{"formula": "monoclinic BaSO3", "sg": "P21/m", "case": "lattice fixed to that of PbSO3", "xc": "PBEsol", "static dielectric constant": 8}
{"formula": "rhombohedral Na3InCl4", "sg": "R3m", "xc": "r2SCAN", "static dielectric constant": 15}
{"formula": "InGa2P3", "sg": "Imm2", "xc": "PBEsol", "remark": "doubtful", "static dielectric constant": 13}
{"formula": "CuAu-ordered GaAlAs2", "sg": "P-4m2", "xc": "PBEsol", "remark": "doubtful", "static dielectric constant": 14}